First-principles data

rhombohedral manganese rhodium oxide (MnRhO<sub>3</sub>) (#146) | HSE | total magnetization: 4.0 μB per formula unit
tetragonal Sc-Co-Pt compound ScCoPt<sub>2</sub> (#139) | r²SCAN | total magnetization: 1.97 μB per formula unit
tetragonal barium lanthanum scandium oxide (Ba<sub>2</sub>LaSc<sub>3</sub>O<sub>8</sub>) (#99) | GGA-PBE | total magnetization: 0.00 μB per formula unit
NiAs-type CrTe (P63/mmc) | LDA | total magnetization: 3.20 μB per formula unit
Ba6PdSb2N (P21/c) | r2SCAN+rVV10 | total magnetization: 0.97 μB per formula unit
Ba2MgTe3 (Pnma) | r²SCAN | total magnetization: 0.00 μB per formula unit
tetragonal magnesium cadmium zinc sulfide (Mg<sub>2</sub>CdZn<sub>2</sub>S<sub>5</sub>) (#119) | r²SCAN | total magnetization: 0.00 μB per formula unit
trigonal bismuth platinum oxide (Bi<sub>2</sub>PtO<sub>6</sub>) (#149) | r2SCAN+rVV10 | total magnetization: 0.00 μB per formula unit